Crystal  Symmetry  Functional  Result
Zn2CoSc  Cmcm, #63  DFT-r2SCAN  C11 112 GPa; C12 65.0 GPa; C13 113 GPa; C22 131 GPa; C23 74.9 GPa; C33 130 GPa
Mg4GeS6  Cc, #9  DFT-r2SCAN  C44 21.7 GPa; C55 22.2 GPa; C66 22.1 GPa; C15 -3.7 GPa; C25 0.1 GPa; C35 0.5 GPa
Ba4La2Cu6O13  Fmmm  DFT-r2SCAN  C11 217 GPa; C12 98.6 GPa; C13 64.7 GPa; C22 205 GPa; C23 58.1 GPa; C33 143 GPa
YAu2Zn5  Immm  DFT-r2SCAN  C44 30.7 GPa; C55 50.4 GPa; C66 38.6 GPa
AlInFeF6  C2, #5  r2SCAN+U  C44 10.1 GPa; C55 9.6 GPa; C66 5.5 GPa; C15 -3.7 GPa; C25 3.8 GPa; C35 0.2 GPa
IrNiSr6  C2/m, #12  r2SCAN+rVV10  C44 9.2 GPa; C55 15.8 GPa; C66 9.5 GPa; C15 -4.0 GPa; C25 1.0 GPa; C35 -1.9 GPa
C18H8N2  P21/c  r2SCAN+rVV10  C11 16.3 GPa; C12 6.6 GPa; C13 9.0 GPa; C22 15.0 GPa; C23 13.7 GPa; C33 20.4 GPa
ordered Hg0.5Cd0.5Te  Cm, #8  r2SCAN+rVV10  C44 11.6 GPa; C55 16.3 GPa; C66 11.0 GPa; C15 6.5 GPa; C25 -3.1 GPa; C35 -1.0 GPa